Calculated properties

1. AgCu₃ (P1̄, #2): r²SCAN N(EF) 0.28 per eV per atom
2. BaPtZn (P6₃/mmc, #194): r2SCAN-L formation energy per atom -0.76 eV atom⁻¹
3. h-BN (P63/mmc), Co on B's site: HSE ZPL energy for electron capture by the +1 charge state 4.37 eV, reorganisation energy λ for electron capture by a centre of charge +1 0.43 eV, ⟨ħω⟩ (e⁻ capture, initial q = +1) 115 meV, lower bound on the Huang–Rhys factor S for electron capture in charge state +1 3.7, classical ΔEb for nonradiative electron capture at charge +1 9.13 eV, photoluminescence peak energy for radiative recombination of a conduction-band electron with the defect in charge state +1 3.94 eV
4. K₄O₄Ru (C2/m, #12): r²SCAN volume 18.7 Å³ per atom
5. Ba₅Nb₂RbTe₁₀ (I422, #97), u: 5.4, double counting: fixed, bands: pbesol, kelvin: 600: PBEsol+DMFT at 600 K with U = 5.4 eV and a fixed double counting DMFT magnetic-ion character of the band-edge states (lesser of the two edge values, 0 if there is no gap or a broad band defines it) 0.00 %
6. RuY (Pm3̄m, #221), -0.75% uniaxial strain along [111]: GGA-PBEsol calculated E_gap 0.00 eV
7. CuNbO₃ (R3̄, #148): rMS-RPBEl (remark: doubtful: it includes the strain energy of another functional's geometry) formation energy per atom -1.68 eV atom⁻¹
8. Ti2SbS6 (C2/m): r2SCAN+rVV10 Drude plasma frequency 2.00 eV, root-mean-square Fermi velocity 3.84 ×10⁵ m/s, ρ·λ 48.8 ×10⁻¹⁶ Ω m², minimum plasma frequency 0.45 eV, plasma frequency along the direction where it is highest 2.85 eV, best-axis ρλ 26.3 ×10⁻¹⁶ Ω m²
9. LaPt4Si (Cmmm): MACE-MPA-0 (machine-learned potential) lowest optical phonon frequency at Γ (imaginary shown as negative) 26.74 1/cm
10. KO₅SnV (C2/c, #15): r²SCAN c-axis electron effective mass 0.80 mₑ, electron effective mass along [010] 1.1 mₑ, effective mass of electrons normal to the (100) plane 2.0 mₑ
11. AlBa₂F₁₁Sn₂ (P3₂, #145): r²SCAN energy above the convex hull 48 meV per atom, cohesive energy (E_coh) 4.93 eV atom⁻¹, crystal density 4.81 g/cm^3, SOC-corrected formation energy -3.433 eV atom⁻¹
12. CuSScSe₂Sr (Cmcm, #63), La incorporated on the Sr sublattice (La_{Sr}), in the growth that favours it most: r2SCAN with HSE06 band edges (remark: further charges may be stable) defect formation energy E^f for a mid-gap Fermi level 0.09 eV
13. Ba₃N₂Sb₂Sr₃ (P6₃/mmc, #194), O incorporated on the Sb sublattice (O_{Sb}), site 2a at 0 0 0: r2SCAN+rVV10 with HSE06 band edges (remark: further charges may be stable) no-phonon line energy for hole trapping by the defect in charge state 0 0.82 eV, relaxation energy E_rel (hole capture, initial charge 0) 0.36 eV, mean energy of the phonons coupled to hole capture by a centre of charge 0 27 meV, lower bound on the HR factor for hole capture at charge 0 13.1, emission maximum assuming radiative hole capture by a center of charge 0 0.46 eV
14. Cl₇KMo₂O₂ (C2/c, #15): HSE optical dielectric constant 3.02, n 1.74, birefringence 0.161, reflectivity below the band gap 0.073, electronic contribution to the polarizability 28.7 Å³ per formula unit
15. BaTi2O4 (P4/mmm): r2SCAN+U maximum local magnetic moment 0.51 μ_B, Js 0.00 T, magnitude of the spin polarization at the Fermi level 5 %, magnetic energy difference ΔE = E_other − EFM (lowest-energy other order) -30 meV per magnetic atom
16. Ca₄Pd₂Pt (R3̄m, #166): r²SCAN (remark: metallic, and in good metals electrons carry most of the heat) bulk modulus divided by modulus of rigidity 2.19, longitudinal wave speed cL 3.74 km s⁻¹, vt 1.99 km s⁻¹, vm 2.23 km s⁻¹, Debye temperature (ΘD) 228 K, lower limit of lattice thermal conductivity 0.51 W m⁻¹ K⁻¹
17. gallium antimonide, Te–vacancy complex (Te_{Sb}–V_{Sb}): r²SCAN (remark: the host may rearrange around Te_Sb–v_Sb(+2); Te_Sb–v_Sb(0) can rearrange into a lower defect; the host may rearrange around Te_Sb–v_Sb(0); Te_Sb–v_Sb can rearrange into a lower defect) E(2+/0) - E_VBM -0.15 eV
18. half-Heusler NiSbTm: HSE undoped Seebeck coefficient α at 300 K (scattering rate ∝ DOS) 608 μV K⁻¹, undoped Seebeck coefficient α at 600 K (scattering rate ∝ DOS) 313 μV K⁻¹, undoped Seebeck coefficient α at 900 K (scattering rate ∝ DOS) 212 μV K⁻¹
19. magnesium aluminate spinel, O monovacancy (V_{O}): HSE (remark: further charges may be stable) photoluminescence linewidth at 300 K for recombination of a conduction-band electron with the defect in charge state +2 0.82 eV
20. C₂KLuO₆ (C2/c, #15): r²SCAN formation energy per atom -2.29 eV atom⁻¹
21. CuDyOSe (P4/nmm, #129), holes: HSE Seebeck coefficient S at T = 300 K and doping concentration 1e+18 cm⁻³ 588 μV K⁻¹, Seebeck coefficient S at T = 300 K and doping concentration 1e+19 cm⁻³ 391 μV K⁻¹, Seebeck coefficient S at T = 300 K and doping concentration 1e+20 cm⁻³ 201 μV K⁻¹, Seebeck coefficient S at T = 300 K and doping concentration 1e+21 cm⁻³ 61 μV K⁻¹
22. Sr2DyNbO6 (P21/c), Li on Sr's site: r2SCAN with HSE06 band edges number of unpaired electrons in the +1 charge state 0.00, number of unpaired electrons in the 0 charge state 1, number of unpaired electrons in the -1 charge state 0.00
23. PbPoSn₂Te₂ (I4/mmm, #139): HSE calculated minimum vertical gap between the valence and conduction bands 0.32 eV
24. Cu₃Gd₃Sb₄ (I4̄3d, #220), at 300 K: r²SCAN frequency ω at which the normalized cumulative κL of 100 nm grains reaches 50% 49 1/cm, frequency ω at which the normalized cumulative κL of 100 nm grains reaches 90% 121 1/cm